Calculated properties

We ran DFT (r2SCAN) on As1 Cd1 Cs4 Cu1 Sn1 (No. 11) and found that its volume of the unit cell (Z = 2) is 662.2 Å³. When Al1 Au2 Sn2 (No. 36) is calculated with DFT (r2SCAN), the volume of the unit cell is 478.8 Å³, the number of formula units Z is 4 and the volume per atom is 23.94 Å³. We ran HSEsol on As2 La1 (No. 11) and found that its unit cell volume (6 atoms) is 141.1 Å³. We ran r2SCAN+rVV10 on Ba3Au3C16 (Pmm2) and found that its unit cell volume is 321.4 Å³ and its number of formula units Z is 1. We ran PET-OMat-S (machine-learned potential) on O6 Rh2 W1 (No. 136) and found that its cell volume is 200.6 Å³, its number of formula units Z is 2 and its volume per atom is 11.15 Å³. We ran PET-OMat-S+D3(BJ) (machine-learned potential) on ScSb3Se3Te3 (R3m) and found that its cell volume (hexagonal axes) is 845.8 Å³, its number of atoms in the cell is 30 and its volume per atom is 28.19 Å³. We ran rVV10 on B2 NiGa and found that its volume of the conventional unit cell (2 atoms) is 25.26 Å³. When Bi1 Rh1 Ti1 (No. 216) is calculated with PET-OMAD-S (machine-learned potential), the unit cell volume (Z = 4) is 237.1 Å³. We ran r2SCAN+rVV10 on As4 Ho3 O16 Tl1 (No. 115) and found that its cell volume V is 307.2 Å³ and its number of formula units Z is 1. We ran DFT (PBEsol) on Al1 Ga2 P3 (No. 156) and found that its cell volume V (Z = 1) is 121.4 Å³. We ran r2SCAN+D4 on As2 Ge5 Si7 (No. 156) and found that its cell volume is 303.5 Å³, its number of formula units Z is 1 and its volume per atom is 21.68 Å³. When HfCu (Pm-3m) is calculated with DFT (r2SCAN), the cell volume is 33.28 Å³ and the number of formula units Z is 1. When Hg2 In1 Li1 S2 Se2 (No. 81) is calculated with DFT (PBEsol), the volume of the unit cell is 407.4 Å³ and the number of formula units Z is 2. We ran GFN1-xTB (tight binding) on C10 Ge1 Si8 Sn1 (No. 21) and found that its unit cell volume is 461.5 Å³ and its number of formula units Z is 2. When γ-TiCu (No. 129) is calculated with EAM (force field), the cell volume is 59.39 Å³ and the number of atoms in the cell is 4. We ran DFT (PBEsol) on Hf2 Ni1 Pt1 Si2 (No. 11) and found that its cell volume (12 atoms) is 180.0 Å³.